Sc3HfCu4 (R-3m) was studied in DFT-r2SCAN, where its L* (CIELAB colour) equals 69, its a* equals 2, its CIE b* equals 10 and its C* equals 10.
Within DFT-r2SCAN, Y6C2TeS3 (C2/m) is found to have a L* (CIELAB colour) of 57, an a* of 3, a CIE b* of -2 and a C* of 3.
Within DFT-r2SCAN, AlZn5Ni6 (P2/m, monoclinic) is found to have a L* (CIELAB colour) of 80, an a* of 1, a CIE b* of 14 and a C* of 14.
AuCa6Sr2 (Fm-3m, cubic) was studied in DFT-r2SCAN, where its L* (CIELAB colour) equals 87, its a* equals -3, its CIE b* equals 8 and its C* equals 9.
Within DFT-r2SCAN, Mn2NiIn (F-43m) is found to have a L* (CIELAB colour) of 71, an a* of 3, a CIE b* of -8 and a C* of 8.
CuPtBaSb2 (P4/nmm, tetragonal) was studied in DFT-r2SCAN, where its L* (CIELAB colour) equals 67, its a* equals -1, its CIE b* equals -5 and its C* equals 5.
Within DFT-r2SCAN, theta-CuGa2 (P4/mmm) is found to have a L* (CIELAB colour) of 86, an a* of 0.00, a CIE b* of -2 and a C* of 2.
ordered Hf0.75Zr0.25Ir3 (P4/mmm, tetragonal) was studied in DFT-r2SCAN, where its L* (CIELAB colour) equals 75, its a* equals 3, its CIE b* equals 1 and its C* equals 4.
AlCu2YSi (I4mm, tetragonal) was studied in DFT-r2SCAN, where its L* (CIELAB colour) equals 73, its a* equals 1, its CIE b* equals 2 and its C* equals 2.
Within DFT-r2SCAN, IrZrSr2O6 (Fm-3m, cubic) is found to have a L* (CIELAB colour) of 43, an a* of -1, a CIE b* of -7 and a C* of 8.
Ir2SmSi2 (I4/mmm, tetragonal) was studied in DFT-r2SCAN, where its L* (CIELAB colour) equals 73, its a* equals 4, its CIE b* equals 2 and its C* equals 5.
Within DFT-r2SCAN, SnAu2U (I4/mmm, tetragonal) is found to have a L* (CIELAB colour) of 84, an a* of 0.00, a CIE b* of 13 and a C* of 13.